Computed values

Within PET-OMat-S (machine-learned potential), zirconium platinum oxide (ZrPt2O6) (space group P-31m) is found to have a conventional cell volume (Z = 1) of 106.2 Å³.
Within DFT-PBEsol, V5Au7 (space group C2/m) is found to have a conventional cell volume (Z = 2) of 368.1 Å³.
Within DFT-PBEsol, PbHgSSe (space group P3m1) (remark: doubtful) is found to have a conventional cell volume of 126.9 Å³ and a number of atoms in the cell of 4.
nickel chromium oxide (NiCrO4) (space group Cmcm) was studied in r2SCAN+rVV10, where its conventional cell volume (24 atoms) equals 266.6 Å³.